Computed values

[PBE] ordered ZnS0.5Te0.5 (space group R3m) (remark: doubtful: it includes the strain energy of another functional's geometry): formation energy = -0.6 eV/atom
[HSE06] ordered Hg0.5Cd0.5S (space group R3m): theoretical smallest direct band-gap energy E_g,dir = 1.12 eV